According to DFT-LDA, NaLiSc2Se4 (space group I-4) has a conventional cell volume of 429.7 Å³, a number of formula units Z of 2 and a volume per atom of 26.86 Å³.

At the r2SCAN+U level, SrFe3(P2O7)2 (space group P2_1/c) shows a cell volume V (44 atoms) of 522.3 Å³ and a volume per atom of 11.87 Å³.

At the hybrid DFT (HSE06) level, Ru2Rh4In5Ga (space group I4mm) shows a unit cell volume (24 atoms) of 380.2 Å³.

According to PBEsol+D3(BJ), RbNa2Ag3P2 (space group R-3m) has a cell volume V (hexagonal axes) of 519.6 Å³ and a number of formula units Z of 3.

According to MACE-MPA-0 (machine-learned potential), calcium boride (CaB6) (space group Pm-3m) has a unit-cell volume (Z = 1) of 70.40 Å³.

According to DFT (r2SCAN), HfGe (space group Fm-3m) has a conventional cell volume (Z = 4) of 158.7 Å³ and a volume per atom of 19.84 Å³.

At the DFT-LDA level, MgZnO2 (space group P4/mmm) shows a conventional cell volume of 37.00 Å³ and a number of formula units Z of 1.

According to DFT (r2SCAN), CaScZn4 (space group Pmmm) has a volume of the conventional unit cell (Z = 1) of 112.6 Å³.

According to vdW-DF-cx, Tl2SnS3 (space group C2/m) has a cell volume V (24 atoms) of 640.8 Å³ and a volume per atom of 26.70 Å³.

According to r2SCAN+rVV10, Ba3Pb4Te7 (space group R3) has a volume of the unit cell (hexagonal axes, 42 atoms) of 1600 Å³ and a volume per atom of 38.09 Å³.

According to DFT (r2SCAN), Fe2Ag3Ge (space group P6_3/mmc) has a volume of the conventional unit cell (Z = 2) of 199.9 Å³.

At the DFT (r2SCAN) level, Cs2AgLaCl6 (space group Fm-3m) shows a cell volume V of 1319 Å³ and a number of formula units Z of 4.

According to r2SCAN+rVV10, AgBiP2S6 (space group P-1) has a volume of the conventional unit cell of 438.2 Å³ and a number of atoms in the cell of 20.

According to vdW-DF-C09, A15 Ti3Au has a conventional cell volume (8 atoms) of 128.3 Å³.

According to hybrid DFT (HSE06), LaYBiTe (space group Cm) has a unit-cell volume of 260.3 Å³ and a number of atoms in the cell of 8.

At the DFT (r2SCAN) level, Nb2V2CN3 (space group P3m1) shows a conventional cell volume (8 atoms) of 77.85 Å³ and a volume per atom of 9.731 Å³.